DFT results

| Crystal | Space group | Functional | Result |
|---|---|---|---|
| TlBiVI6 | P312, #149 | r²SCAN+U+rVV10 | cell volume 372.5 Å³; number of formula units Z 1 |
| Rb5HoO4 | Pmmn, #59 | r²SCAN+rVV10 | cell volume (Z = 2) 488.2 Å³ |
| PtAg | P4/nmm, #129 | r²SCAN | cell volume 64.54 Å³; number of formula units Z 2 |
| LiLaInGa5 | P4/mmm | GGA-PBEsol | cell volume 157.3 Å³; number of formula units Z 1 |